DFT results

NaVO3 (R3c), (10-14) surface; r²SCAN+rVV10; surface energy γ: 0.69 J/m2
Mg2Zn3Al2 (C2/m), (110) surface, 11.1 Å film; PBEsol+D3(BJ) (remark: doubtful: it includes the strain energy of another functional's geometry); surface energy γ: 1.42 J/m2